First-principles data

trigonal BiAlSbO6 (P-31c) by DFT-r2SCAN (remark: has imaginary modes; may be too low, without LO-TO splitting) => max. phonon frequency 700 1/cm
monoclinic Sr2MnHfO6 (C2/m) by r²SCAN+U => max. phonon frequency 831 1/cm, average phonon wavenumber 326 1/cm, Debye temperature θD from the average phonon frequency 625 K, zero-point energy correction 60.6 meV/atom, specific isochoric heat capacity cv at T = 298 K 0.392 J/g·K
monoclinic CsAgPSe3 (P21/c) by r²SCAN+rVV10 => max. phonon frequency 467 1/cm, ωLO,max at Γ 463 1/cm, average phonon wavenumber 152 1/cm, Debye temperature θD from the average phonon frequency 291 K, widest gap in the phonon density of states 129 1/cm, zero-point energy correction 28.2 meV/atom
monoclinic Ag2CoCr2S6 (C2/m) by DFT-r2SCAN (remark: may be too low, without LO-TO splitting) => max. phonon frequency 401 1/cm
monoclinic CsAuS3 (C2/c) by r²SCAN+rVV10 => max. phonon frequency 438 1/cm, average phonon wavenumber 169 1/cm, Debye temperature θD from the average phonon frequency 324 K, widest gap in the phonon density of states 91 1/cm, zero-point energy correction 31.4 meV/atom, specific isochoric heat capacity cv at T = 298 K 0.269 J/g·K
tetragonal Ba5Bi3F (I4/mcm) by r²SCAN+rVV10 => max. phonon frequency 251 1/cm, ωLO,max at Γ 249 1/cm, average phonon wavenumber 85 1/cm, Debye temperature θD from the average phonon frequency 163 K, widest gap in the phonon density of states 68 1/cm, zero-point energy correction 15.8 meV/atom
CaReO4Cl·2H2O (Cmcm) by DFT-r2SCAN (remark: has imaginary modes) => max. phonon frequency 3498 1/cm, ωLO,max at Γ 3498 1/cm
rhombohedral KIn(CO3)2 (R-3) by DFT-r2SCAN => max. phonon frequency 1562 1/cm, ωLO,max at Γ 1562 1/cm, average phonon wavenumber 539 1/cm, Debye temperature θD from the average phonon frequency 1033 K, widest gap in the phonon density of states 333 1/cm, zero-point energy correction 100.2 meV/atom